PuBiLi2O6 (R-3) | DFT (r2SCAN) | electron density of states mass 2.3 m_e | effective density of conduction states at 300 K 8.7e+19 per cm³ | distance to the next conduction band of its spin 0.11 eV | hole mass 3.0 m_e | hole density of states mass 15 m_e | effective density of valence states at 300 K 1.5e+21 per cm³